Simulation summary

According to a photodiode's simulation (drift-diffusion, with HSE06's gap and AMSET on r2SCAN's bands), monoclinic MgNa2SiO4 (space group Pc, #7) has a bandwidth-efficiency product (BEP) of 0.00 GHz.
At the a photodiode's simulation (drift-diffusion, with HSE06's gap and carriers and r2SCAN+rVV10's spectrum) level, MoTeSe (space group P-3m1) shows a bandwidth-efficiency product (BEP) of 0.00 GHz and a quantum efficiency under 850 nm illumination of 0.00 %.